Compound; Symmetry; System; Method; Calculated energy gap [eV]
La4SnSe3(100) surface; I4/mmm; 9.2 Å slab; DFT-HSE06; 0.00
FeNb2S4; P-3m1; -; DFT-HSE06; 0.00
C14H9BrN4O; C2/m; -; r2SCAN+rVV10; 2.93
NaAgC2; P-6m2; -; DFT-r2SCAN; 2.61